Simulation summary

## Rh (001)/anatase-type TiO2 (001) interface
r2SCAN+rVV10 results
remark: this method failed a lab check: a work of adhesion's change between two substrates
work of separation: 1.81 J m⁻²
work of adhesion (capped at twice the metal surface energy): 1.81 J m⁻²
Young's contact angle: 114 °

## GeP2 (space group Pbam, #55), germanium vacancy (VGe), Wyck. 4h, x/a = 0.2, y/b = 0.77, z/c = 0.5, allowed chemical potentials that minimize the defect's E_f
r2SCAN+rVV10 with HSE06 band edges results
remark: further charges may be stable
formation energy E_f of the defect with charge +1 for a Fermi level at the top of the valence band: 1.25 eV
formation energy E_f of the defect with charge 0 for a Fermi level at the top of the valence band: 1.08 eV
formation energy E_f of the defect with charge -1 for a Fermi level at the top of the valence band: 2.41 eV
formation energy E_f of the defect with charge -2 for a Fermi level at the top of the valence band: 4.40 eV

## EuLuPd2 (space group P4/mmm, #123)
r2SCAN meta-GGA results
width of the energy range where the principal components of Re ε differ in sign: 0.00 eV
absorptive part ε2 of the interband dielectric function averaged from 800 to 2500 nm: 30

## K2NbF7 (space group P21/c)
r2SCAN meta-GGA results
E_above_hull: 0.0 meV/atom
atomisation energy per atom: 4.81 eV atom⁻¹
calculated density: 3.25 g/cm3
measured: density = 3.21 g/cm³ (monoclinic)

## MnCoGa2 (space group P4/mmm), (001) surface, ending in Mn over Ga and, on the other side, ending in Ga over Co
r2SCAN meta-GGA results
mean surface excess energy per unit area: 1.62 J m⁻²
mean tensile surface stress τ (in-plane average): -0.8 N/m

## Cu2ZrO5 (space group P21/c)
r2SCAN meta-GGA results
theoretical band gap: 0.64 eV

## Fe3InGe2 (space group P6/mmm), (11-21) surface
r2SCAN meta-GGA results
surface energy: 1.42 J m⁻²

## Li3Nb4O12 (space group P1, #1)
r2SCAN and HSE06 results
remark: signs depend on the cell's orientation
piezoelectric matrix element e11 (stress-charge form): -1.09 C/m²
piezoelectric matrix element e12 (stress-charge form): 0.50 C/m²
piezoelectric matrix element e13 (stress-charge form): -0.28 C/m²
piezoelectric matrix element e14 (stress-charge form): -0.85 C/m²
piezoelectric matrix element e15 (stress-charge form): -2.56 C/m²
piezoelectric matrix element e16 (stress-charge form): -2.20 C/m²

## L12 ScAl3, temperature: 300 K
r2SCAN meta-GGA results
frequency at which the normalised accumulated lattice thermal conductivity reaches 50%: 192 cm-1
frequency at which the normalised accumulated lattice thermal conductivity reaches 90%: 270 cm-1

## Fe5B6 (space group Cmmm, #65)
r2SCAN meta-GGA results
magnetisation μ0M: 1.22 T
spin polarization ratio at the Fermi level: -44 %

## Te in Ni at 600 K
r2SCAN meta-GGA results
ΔG_seg at grain boundaries: -0.867 eV
strongest segregation energy: -1.07 eV
excess volume per solute atom: 9.11 Å3

## Ta4Mo3 (space group R-3m, #166)
r2SCAN meta-GGA results
single-crystal elastic constant C11: 312 GPa
single-crystal elastic constant C12: 201 GPa
single-crystal elastic constant C13: 183 GPa
single-crystal elastic constant C33: 339 GPa
single-crystal elastic constant C44: 99.3 GPa
single-crystal elastic constant C14: -27.2 GPa

## LaY2Te4 (space group Cmcm, #63)
r2SCAN+rVV10 results
electron occupation of the 5d subshell per lanthanum atom: 1.9
electron occupation of the 4f subshell per lanthanum atom: 0.2
band center ε_4f − EF of occupied La states: -2.45 eV
electron occupation of the 4d subshell per yttrium atom: 2.0
electron occupation of the 5s subshell per tellurium atom: 1.7
band center ε_5s − EF of occupied Te states: -12.30 eV

## Y3Au4In7 (space group C2/m, #12)
r2SCAN meta-GGA results
4d-projected local density of states at the Fermi level per eV per yttrium atom: 0.61
5d-projected local density of states at the Fermi level per eV per gold atom: 0.066
5s-projected local density of states at the Fermi level per eV per indium atom: 0.041
5p-projected local density of states at the Fermi level per eV per indium atom: 0.23

## K2Sb4O11 (space group C2/m, #12)
HSE06 hybrid DFT results
theoretical minimum vertical gap between the valence and conduction bands: 3.93 eV
theoretical band gap with SOC: 3.89 eV
theoretical lowest direct energy gap with spin–orbit effects: 3.93 eV

## Hf2TiCu4Si4 (space group Immm)
r2SCAN meta-GGA results
volume-normalised absorption cross-section of a small spherical particle in water over 400–700 nm: 11 μm²/μm³
volume-normalised absorption cross-section of a small spherical particle in water over 700–1350 nm: 5.2 μm²/μm³

## Cd2ZnSe2S (space group Cmc21), (310) surface, ending in CdSe over CdZnSeS
r2SCAN+rVV10 results
direction-averaged surface stress (tensile positive): 0.1 N/m

## orthorhombic SiS2, (100) surface
r2SCAN meta-GGA results
surface energy: 0.03 J m⁻²

## Cu10AlIn (space group P-62m, #189), under biaxial strain of +2% in the (0001) plane
optB88-vdW results
average DOS within approximately ±0.4 eV of the Fermi level: 0.289 states/eV per atom

## AlSbO4 (space group Cmmm)
r2SCAN meta-GGA results
⟨ħω_LO⟩: 88 meV

## Rb2TeCl4Br2 (space group I4/mmm, #139)
r2SCAN meta-GGA results
me*: 0.53 m_e

## Y2MnHfO6 (space group P21/c)
r2SCAN+U results
bulk modulus B: 152 GPa

## R-3m PtCoO2(0001) on P63/mmc SrAgP(0001)
r2SCAN+rVV10 results
shortest interfacial contact distance: 2.23 Å
interfacial dipole shift: 0.18 eV

## La2NiB10 (space group Pbam, #55)
r2SCAN meta-GGA results
interband ε2 at 0.5 eV: 40
interband ε2 at 0.75 eV: 27
interband ε2 at 1 eV: 17
interband ε2 at 1.25 eV: 13
interband ε2 at 1.5 eV: 13
interband ε2 at 2 eV: 13

## Tl4CrBr7 (space group C2/m)
r2SCAN+U+rVV10 results
band center ε_4p − EF of occupied Br states: -2.05 eV

## ScSb (space group P6_3/mmc, #194), (11-20) surface, 8.2 Å thick film
mBEEF results
remark: doubtful: it includes the strain energy of another functional's geometry
surface energy: 0.97 J m⁻²

## CaPtZn2 (space group Pnma, #62)
r2SCAN meta-GGA results
ΔHf: -0.68 eV atom⁻¹

## PbVO2(SeO3)F (space group Pbca, #61), geometry optimized with r2SCAN
LC-ωPBE results
theoretical band gap: 9.30 eV
measured: PbVO2(SeO3)F (orthorhombic): band gap = 2.69 eV

## Ag2GeTe2S (space group Cmc2_1, #36), nitrogen replacing tellurium (NTe)
DD-RSH-CAM results
ε(−1/0) − Ev: 0.05 eV
Ec − ε(−1/0): 0.74 eV

## YCo2Ga3 (space group Cmcm, #63)
r2SCAN + spin-orbit coupling results
orbital magnetic moment of cobalt with spins along the b axis: 0.045 μB

## CsBaCr3F12 (space group C2/c, #15)
r2SCAN+U results
Ba NQCC (absolute value): 61.1 MHz
highest Ba NQR frequency: 30.9 MHz

## Ba3Lu2O6 (space group Cmce)
HSE06 hybrid DFT results
atomic volume: 18.1 Å^3/atom